Computed values

r2SCAN predicts that HfTi₂Al₃ (Cmmm) has an electrons per atom (filled shells, Hf 5d) of 3.4, a band centre from the Fermi level (filled shells, Hf 5d) of -1.99 eV, an electrons per atom (filled shells, Ti 3d) of 2.9, a band centre from the Fermi level (filled shells, Ti 3d) of -1.53 eV, an electrons per atom (filled shells, Al 3p) of 2.4 and a band centre from the Fermi level (filled shells, Al 3p) of -3.04 eV. r2SCAN gives Zr2ZnSi (P21/m) an electrons per atom (filled shells, Zr 4d) of 3.2, a band centre from the Fermi level (filled shells, Zr 4d) of -1.59 eV, an electrons per atom (filled shells, Zn 3d) of 9.9, a band centre from the Fermi level (filled shells, Zn 3d) of -7.26 eV, an electrons per atom (filled shells, Si 3p) of 3.3 and a band centre from the Fermi level (filled shells, Si 3p) of -2.76 eV. r2SCAN gives Be2SiO4 (R-3) an electrons per atom (filled shells, Si 3p) of 0.9, a band centre from the valence band top (filled shells, Si 3p) of -4.59 eV, an electrons per atom (filled shells, O 2p) of 5.1 and a band centre from the valence band top (filled shells, O 2p) of -3.08 eV. r2SCAN predicts that Ti₃SnO (Pm3̄m) has an electrons per atom (filled shells, Ti 3d) of 2.9, a band centre from the Fermi level (filled shells, Ti 3d) of -1.91 eV, an electrons per atom (filled shells, Sn 5s) of 1.4, a band centre from the Fermi level (filled shells, Sn 5s) of -8.67 eV, an electrons per atom (filled shells, Sn 5p) of 3.3 and a band centre from the Fermi level (filled shells, Sn 5p) of -3.44 eV. r2SCAN gives Sc5HfCo6 (Cmmm) an electrons per atom (filled shells, Sc 3d) of 2.0, a band centre from the Fermi level (filled shells, Sc 3d) of -1.73 eV, an electrons per atom (filled shells, Hf 5d) of 3.2, a band centre from the Fermi level (filled shells, Hf 5d) of -2.20 eV, an electrons per atom (filled shells, Co 3d) of 7.9 and a band centre from the Fermi level (filled shells, Co 3d) of -1.69 eV. r2SCAN+rVV10 predicts that C₁₆H₁₄Cl₂Cu₂N₂O₂ (P2₁/c) has an electrons per atom (filled shells, N 2p) of 3.6, a band centre from the valence band top (filled shells, N 2p) of -5.30 eV, an electrons per atom (filled shells, H 1s) of 0.7, a band centre from the valence band top (filled shells, H 1s) of -6.32 eV, an electrons per atom (filled shells, Cu 3d) of 9.5 and a band centre from the valence band top (filled shells, Cu 3d) of -1.39 eV. r2SCAN predicts that Ra₃Y₂O₅Cl₂ (I4/mmm) has an electrons per atom (filled shells, Y 4d) of 1.4, a band centre from the valence band top (filled shells, Y 4d) of -1.74 eV, an electrons per atom (filled shells, O 2p) of 5.1, a band centre from the valence band top (filled shells, O 2p) of -1.08 eV, an electrons per atom (filled shells, Cl 3p) of 5.7 and a band centre from the valence band top (filled shells, Cl 3p) of -2.77 eV. r2SCAN predicts that Hf4Bi2SbP (P-3m1) has an electrons per atom (filled shells, Sb 5s) of 1.4, a band centre from the Fermi level (filled shells, Sb 5s) of -10.76 eV, an electrons per atom (filled shells, Sb 5p) of 3.7, a band centre from the Fermi level (filled shells, Sb 5p) of -4.07 eV, an electrons per atom (filled shells, P 3p) of 3.7 and a band centre from the Fermi level (filled shells, P 3p) of -4.50 eV. r2SCAN predicts that RhIrPt₂ (Pmm2) has an electrons per atom (filled shells, Rh 4d) of 8.2, a band centre from the Fermi level (filled shells, Rh 4d) of -3.12 eV, an electrons per atom (filled shells, Ir 5d) of 7.8, a band centre from the Fermi level (filled shells, Ir 5d) of -3.60 eV, an electrons per atom (filled shells, Pt 5d) of 8.9 and a band centre from the Fermi level (filled shells, Pt 5d) of -3.84 eV. r2SCAN gives Ag2CuTe2S6 (C2/m) an electrons per atom (filled shells, Te 5p) of 3.0, an electrons per atom (filled shells, S 3p) of 4.7 and a band centre from the Fermi level (filled shells, S 3p) of -3.36 eV. r2SCAN predicts that La₃(BO₃)S₃ (P1̄) has an electrons per atom (filled shells, O 2p) of 4.8, a band centre from the valence band top (filled shells, O 2p) of -3.99 eV, an electrons per atom (filled shells, S 3p) of 4.7 and a band centre from the valence band top (filled shells, S 3p) of -1.45 eV. r2SCAN+rVV10 predicts that BaTe (P6₃/mmc) has an electrons per atom (filled shells, Ba 5p) of 6.0, a band centre from the valence band top (filled shells, Ba 5p) of -13.02 eV, an electrons per atom (filled shells, Te 5s) of 1.9, a band centre from the valence band top (filled shells, Te 5s) of -9.66 eV, an electrons per atom (filled shells, Te 5p) of 5.4 and a band centre from the valence band top (filled shells, Te 5p) of -1.35 eV.